Calculated properties

crystal  space group  functional  remark  result
cotunnite-type TiO2  Pnma  r2SCANh  -  cell volume V 101.8 Å³; number of atoms in the cell 12
Ag2CdSnSe4  Aem2  DFT-r2SCAN  -  unit cell volume (Z = 4) 908.2 Å³
TiMo$_{3}$Te$_{8}$  #44  rev-vdW-DF2  -  conventional cell volume 611.1 Å³; number of atoms in the cell 24
AlHfTe$_{3}$  #148  HSE06+D3  -  unit cell volume (hexagonal axes, 30 atoms) 861.0 Å³; volume per atom 28.70 Å³
BaSrZr$_{2}$O$_{6}$  #25  rigid-ion Morse (force field)  doubtful  unit-cell volume 145.8 Å³; number of formula units Z 1
TeSe  C2  DFT-PBEsol  -  unit cell volume (12 atoms) 335.2 Å³; volume per atom 27.94 Å³
ZrAlC$_{2}$  #123  DFT (LDA)  -  conventional cell volume (Z = 1) 44.70 Å³
Rb$_{2}$Cu$_{2}$ZrS$_{4}$  #132  r2SCAN+rVV10  -  conventional cell volume 428.6 Å³; number of formula units Z 2
C$_{30}$H$_{10}$F$_{6}$N$_{2}$O$_{4}$S$_{2}$  #14  rVV10  -  conventional cell volume (Z = 2) 1164 Å³
W$_{3}$Mo$_{4}$  #139  DFT-r2SCAN  -  unit cell volume 220.5 Å³; number of formula units Z 2; volume per atom 15.75 Å³
LiAg3Ti2O6  C2/m  DFT-r2SCAN  -  unit-cell volume (Z = 2) 292.1 Å³
Cu2CoSnS4  I-42m  DFT-r2SCAN  -  volume of the unit cell (Z = 2) 309.8 Å³; volume per atom 19.36 Å³
WNb$_{3}$C$_{4}$  #187  DFT-r2SCAN  -  volume of the conventional unit cell (8 atoms) 90.28 Å³
NbTc2Ga  Fm-3m  DFT-r2SCAN  -  cell volume V 241.0 Å³; number of atoms in the cell 16
CaAu$_{2}$Ga$_{8}$  #139  DFT-PBEsol  -  cell volume V (Z = 2) 419.8 Å³; volume per atom 19.08 Å³
CaZn$_{2}$GeSi  #119  DFT-HSE06  -  unit cell volume 190.8 Å³; number of formula units Z 2
WS3  P4/nmm  PET-MAD-S 1.6 (machine-learned potential)  -  unit cell volume (8 atoms) 226.2 Å³; volume per atom 28.28 Å³
PtAu$_{2}$O$_{5}$  #14  DFT-r2SCAN  -  unit cell volume 398.7 Å³; number of formula units Z 4; volume per atom 12.46 Å³
Ba2NbSnO6  P4/mmm  LAK  -  unit-cell volume 146.5 Å³; number of formula units Z 1
EuZrO2Cl2  P4mm  DFT-PBEsol  -  conventional cell volume 100.2 Å³; number of atoms in the cell 6
CuBS$_{2}$  #33  DFT-r2SCAN  -  volume of the unit cell 450.9 Å³; number of formula units Z 8
tungsten  #229  CHGNet 0.3.0 (machine-learned potential)  -  volume of the unit cell (2 atoms) 32.32 Å³
ordered GaTe$_{0.5}$Se$_{0.5}$  #160  PBE+D3  -  unit-cell volume (hexagonal axes) 340.9 Å³; number of atoms in the cell 12
omega-phase titanium  -  SG4  -  volume of the unit cell (3 atoms) 49.58 Å³
Rb(AsF$_{3}$)(BF$_{4}$)  #2  DFT-r2SCAN  -  cell volume 310.6 Å³; number of formula units Z 2; volume per atom 15.53 Å³
K$_{2}$Hg$_{3}$Sn$_{2}$  #166  r2SCAN+rVV10  -  cell volume (hexagonal axes) 715.9 Å³; number of formula units Z 3
ordered Mg$_{0.5}$Cd$_{0.5}$Se  #11  PET-MAD-S 1.6 (machine-learned potential)  -  volume of the unit cell (8 atoms) 197.4 Å³
Li$_{5}$TaO$_{5}$  #12  vdW-DF-cx  -  unit-cell volume 218.9 Å³; number of atoms in the cell 22; volume per atom 9.950 Å³
Zr$_{2}$Co$_{3}$Os  #166  DFT-r2SCAN  -  unit-cell volume (hexagonal axes, Z = 3) 265.9 Å³
Sc$_{2}$MnMoO$_{6}$  #146  DFT-PBEsol  doubtful  unit cell volume (hexagonal axes, 30 atoms) 337.3 Å³
Cd$_{4}$Se$_{3}$O  #215  LAK  -  unit cell volume 211.8 Å³; number of formula units Z 1; volume per atom 26.48 Å³
Pd$_{4}$Pt$_{2}$Sn  #12  DFT-r2SCAN  -  unit cell volume 218.0 Å³; number of atoms in the cell 14